When Ra₂BiAmO₆ [C2/m, monoclinic] is calculated with DFT-r2SCAN, the NN Am–O separation is 2.15 Å, the NN Bi–O separation is 2.29 Å and the NN Ra–O separation is 2.88 Å.

When the (100) surface of BiGa2S4 [P4/nnc] (ending in 2 S over BiGa2, from the bulk band edges) is calculated with DFT-HSE06, the surface electron affinity is 3.74 eV.

When EuS [Pm-3m] is calculated with DFT-r2SCAN, the imaginary part of the dielectric constant due to interband transitions at 3 eV is 5.2 and the imaginary part of the dielectric constant due to interband transitions at 5 eV is 4.8.

When Ga₅N₂As₂Sb [R3m, rhombohedral] is calculated with vdW-DF-cx (remark: doubtful: it includes the strain energy of another functional's geometry), the enthalpy of formation is -0.06 eV/atom.